Formula, Symmetry, Theory, Result
Ag4Bi4Se7S, "R3m, no. 160", PET-OMat-S (machine-learned potential), volume of the unit cell (hexagonal axes) 1196 Å³; number of formula units Z 3
BaIr2B2H, "P4/mmm, no. 123", r2SCAN meta-GGA, volume of the conventional unit cell 179.5 Å³; number of formula units Z 2
SbSeI, "Pnma, no. 62", rev-vdW-DF2, cell volume V 381.8 Å³; number of atoms in the cell 12; volume per atom 31.82 Å³
LaPt2Al2, "I4/mmm, no. 139", r2SCAN meta-GGA, conventional cell volume (10 atoms) 196.9 Å³; volume per atom 19.69 Å³
ordered ZnTe0.5Se0.5, "P-4m2, no. 115", DFT (PBEsol), conventional cell volume (4 atoms) 100.5 Å³; volume per atom 25.12 Å³
trirutile CoTa2O6, -, PET-OMat-S (machine-learned potential), cell volume 212.3 Å³; number of formula units Z 2
CaIrO3, "P6322, no. 182", MACE-MPA-0 (machine-learned potential), volume of the unit cell 135.4 Å³; number of formula units Z 2
double perovskite Cs2NaInCl6, -, HSEsol, volume of the unit cell 1153 Å³; number of formula units Z 4; volume per atom 28.82 Å³
Sc4ZrAg, P4/mmm, DFT (PBEsol), conventional cell volume 131.9 Å³; number of formula units Z 1
RuTa3, "P21/m, no. 11", r2SCAN meta-GGA, unit cell volume 135.1 Å³; number of formula units Z 2
Ti4HfSiN2, "P-6m2, no. 187", r2SCAN meta-GGA, unit-cell volume 108.0 Å³; number of atoms in the cell 8
Cu2MgHfS4, "P-3m1, no. 164", MACE-MPA-0 (machine-learned potential), conventional cell volume (Z = 1) 167.7 Å³; volume per atom 20.96 Å³